Simulation summary

vacancy-ordered double perovskite Cs2TeI6 | DFT-PBEsol | unit cell volume (36 atoms): 1562 Å³
tetragonal TaIr2Cu in I4/mmm | DFT (r2SCAN) | unit cell volume: 115.6 Å³ | number of atoms in the cell: 8 | volume per atom: 14.45 Å³
tetragonal Al3N2As in I-4m2 | DFT (LDA) | volume of the unit cell: 161.2 Å³ | number of formula units Z: 2
tetragonal CsLiAg2Cl4 in I-42m | r²SCAN+rVV10 | unit cell volume: 415.0 Å³ | number of formula units Z: 2